Simulation summary

[r2SCAN+rVV10] monoclinic C9H15NO [P21]: unit cell volume = 410.3 Å³, number of atoms in the cell = 52
[Stillinger-Weber (force field)] hexagonal CdHgS2 [P63mc]: unit cell volume = 199.9 Å³, number of formula units Z = 2
[EAM (force field)] Pb [Im-3m]: unit cell volume = 62.23 Å³, number of atoms in the cell = 2
[MS-B86bl] RbRuF6 [R-3m]: unit cell volume (hexagonal axes, Z = 3) = 467.7 Å³